MoSi2(001) (I4/mmm) on Si2CN4(100) (Aea2) by r2SCAN+rVV10 → minimum atom–atom distance between film and substrate 1.74 Å, interface dipole Δ -0.30 eV